Calculated properties

## Cr3B4 [Immm]
r2SCAN results
unit cell volume (14 atoms): 114.9 Å³
volume per atom: 8.210 Å³

## monoclinic TiW₃O₈ [No. 6]
r²SCAN+U results
unit cell volume: 391.0 Å³
number of atoms in the cell: 36

## SrLaPd6Au4 [Immm]
PBEsol results
unit cell volume (Z = 2): 456.4 Å³

## hexagonal LuYIr₆B₄ [No. 191]
RPBE results
unit cell volume: 164.3 Å³
number of atoms in the cell: 12

## Hf3Ga2 [P4/mbm]
PBE results
unit cell volume (10 atoms): 194.2 Å³

## rhombohedral KLaSeTe [No. 160]
r2SCAN results
unit cell volume (hexagonal axes, Z = 3): 428.3 Å³

## cubic MoCo [No. 221]
r2SCAN results
unit cell volume (Z = 1): 26.95 Å³

## Bi-2212 (Bi-2212) [No. 139]
r²SCAN+rVV10 results
unit cell volume: 424.8 Å³
number of atoms in the cell: 30

## cubic Ag₂NiSn [No. 216]
PBEsol results
unit cell volume (16 atoms): 258.1 Å³
volume per atom: 16.13 Å³

## AlB2-type ZrB2 [P6/mmm]
r2SCAN results
unit cell volume (3 atoms): 30.87 Å³

## hexagonal SnO₂ (tin dioxide) [No. 180]
PBEsol results
unit cell volume (9 atoms): 203.6 Å³
volume per atom: 22.62 Å³

## orthorhombic Zn₂Al [No. 65]
PBEsol results
unit cell volume (Z = 4): 179.3 Å³
volume per atom: 14.94 Å³